| Compound | Space group | Case | Method | Result |
|---|---|---|---|---|
| Nb5Si3P | P63/mcm | - | r2SCAN | elastic stiffness constant C11 327 GPa; elastic stiffness constant C12 145 GPa; elastic stiffness constant C13 154 GPa; elastic stiffness constant C33 211 GPa; elastic stiffness constant C44 107 GPa |
| trigonal Sr2Zn2O2SeS | P3m1, no. 156 | Fe_Zn defect, 1c site (2/3, 1/3, 0.26) | r2SCAN with HSE06 band edges | zero-phonon line (ZPL) for electron capture at q = +1 1.93 eV; reorganisation energy λ for electron capture by a centre of charge +1 0.54 eV; mean phonon energy of the q → q − 1 electron-capture transition with q = +1 42 meV; S (Huang–Rhys, lower bound) for e⁻ capture at q = +1 12.8; classical electron capture barrier for charge state +1 0.88 eV; PL band maximum ħω_max for radiative capture of a CBM electron in charge state +1 1.39 eV |